DFT results

| Compound | Symmetry | Method | Result |
|---|---|---|---|
| Ge | Cmcm | GGA-PBE | cell volume V 626.3 Å³; number of atoms in the cell 24; volume per atom 26.09 Å³ |
| ScInN2 | P-4m2 | SCAN+rVV10 | cell volume V 59.64 Å³; number of formula units Z 1 |
| Ta5Cr | C2/m | MACE-MPA-0 (machine-learned potential) | cell volume V 204.6 Å³; number of atoms in the cell 12 |
| Y3Sc2InN6 | P3m1 | r²SCAN | cell volume V (Z = 1) 159.0 Å³ |
| B1 magnesium monoxide | - | GGA-PBE | cell volume V 76.97 Å³; number of formula units Z 4 |
| Al4N3P | Cm | PET-OMAD-S (machine-learned potential) | cell volume V (16 atoms) 202.0 Å³ |
| Pt4CoNi3Ga4 | P-1 | GGA-PBEsol | cell volume V (Z = 1) 157.4 Å³ |
| hafnium trihydride | P63/mmc | r²SCAN | cell volume V 57.76 Å³; number of formula units Z 2 |